First-principles data

Crystal; Symmetry; Case; Theory; Remark; Result
orthorhombic ordered Na0.25K0.75Br; Cmmm, no. 65; -; LAK; -; ΔE_f -2.06 eV/atom
hexagonal GaLaPd2; P63/mmc, no. 194; -; r²SCAN; -; "density ρ 8.496 g/cm^3; average nearest-neighbour interatomic distance 2.746 Å; lattice constant a 4.438 Å; lattice constant c 9.658 Å; average distance from the La site to its 8 nearest neighbors 3.101 Å"
rhombohedral Cr4GeSe8; R-3m, no. 166; -; r²SCAN; -; "single-crystal elastic constant C11 95.8 GPa; single-crystal elastic constant C12 28.6 GPa; single-crystal elastic constant C13 29.2 GPa; single-crystal elastic constant C33 48.3 GPa; single-crystal elastic constant C44 25.6 GPa; single-crystal elastic constant C14 -7.2 GPa"
tetragonal Ag2SrZn2; I4/mmm, no. 139; -; r²SCAN; -; "intensity reflection coefficient at 450 nm 78 %; intensity reflection coefficient at 550 nm 78 %; intensity reflection coefficient at 633 nm 77 %; intensity reflection coefficient at 650 nm 78 %"
rhombohedral Fe17N3Y2; -; -; r²SCAN; -; net spin moment 2.02 Bohr magnetons per atom
tetragonal AgAu4Ge3Sr2; P-4m2, no. 115; -; r²SCAN; -; "electric field gradient (EFG) V_zz at strontium nuclei 0.81 ×10²¹ V/m²; EFG asymmetry parameter η at the Sr site 0.88; unsigned quadrupole coupling constant (QCC) of Sr 5.99 MHz; highest zero-field quadrupole resonance frequency of the Sr nuclei 0.933 MHz; electric field gradient (EFG) V_zz at silver nuclei 6.31 ×10²¹ V/m²; EFG asymmetry parameter η at the Ag site 0.00"
monoclinic ordered GeSe0.25S0.75 (103) surface; Pm, no. 6; terminated by Ge over 2 S, from the bulk band edges; HSE; -; valence band maximum below the vacuum level 4.89 eV
cubic EuNa10Sn12; I-43m, no. 217; -; r2SCAN and PBEsol+U; signs depend on the cell's orientation; piezoelectric matrix element e14 (stress-charge form) -0.16 C m⁻²
tetragonal BaLa4Mg5; P4/mmm, no. 123; -; r²SCAN; metallic, and in good metals electrons carry most of the heat; "Pugh's ratio B/G 1.64; longitudinal sound velocity 3.59 km/s; shear sound velocity 2.08 km/s; mean acoustic wave velocity 2.31 km/s; Debye temperature θ_D 214 K; κ_min 0.42 W/mK"
amorphous SiZrO4 on InP; -; -; r²SCAN; "a learned potential made the glass; this method failed its lab check"; "volumetric mass density of the gate dielectric 3.390 g/cm^3; ε_∞ of the gate dielectric 2.972"
cation-ordered rock-salt Li3NbO4(110)/tetragonal InGaAs2(100) [zincblende (110)] interface; -; -; r2SCAN+rVV10; -; "interfacial work of separation 0.524 J/m2; minimum atom–atom distance between film and substrate 2.01 Å; interface dipole -1.26 eV"
Hf3SiO8; P-43m; electrons; r2SCAN+SOC; -; "thermopower at 900 K for a doping level of 1e+18 cm⁻³ -795 μV K⁻¹; thermopower at 900 K for a doping level of 1e+19 cm⁻³ -596 μV K⁻¹; thermopower at 900 K for a doping level of 1e+20 cm⁻³ -399 μV K⁻¹; thermopower at 900 K for a doping level of 1e+21 cm⁻³ -206 μV K⁻¹"
tetragonal NiPd2 (001) surface; I4/mmm, no. 139; 5.4 Å thick; WC; -; calculated band-gap energy 0.00 eV
tetragonal In2SSn; I-42d, no. 122; 300 K; r2SCAN+rVV10; -; "κ_ph 4.3 W/mK; monoisotopic lattice thermal conductivity 4.4 W/mK; phonon thermal conductivity for a grain size of 100 nm 2.3 W/mK; lattice thermal diffusivity 3.3 mm²/s; constant-volume heat capacity 1.30 MJ/(m³ K); heat-capacity-weighted anharmonic phonon linewidth as a percentage of frequency 1.8"
rhombohedral BaI6O18Sn; R3, no. 146; -; r²SCAN; -; "average net Bader charge per Ba atom 1.73 e; average net Bader charge per Sn atom 2.65 e; average net Bader charge per I atom 2.71 e; average net Bader charge per O atom -1.15 e"
rhombohedral ordered CdTe0.8S0.2; R3m, no. 160; -; HSE06+SOC; -; "intrinsic Seebeck coefficient along the a axis at 600 K -206 μV K⁻¹; intrinsic Seebeck coefficient along the a axis at 900 K -178 μV K⁻¹"